Simulation summary

compound	space group	theory	Eg (QSGW with vertex corrections) [eV]	vertex-corrected QSGW direct band gap [eV]
Zn7Be5Si6O24	P1	QSGW with the vertex	8.23	8.23